At the r²SCAN level, Ga2MgLi (P2/m) (remark: doubtful) shows a cell volume V of 202.4 Å³ and a number of formula units Z of 3.